* MgGeO3 (P21/m), -1.5% uniaxial deformation along [010]: HSE06+D3 longest distance from Ge to its first shell of neighbours 1.767 Å, mean transverse strain 0.229 %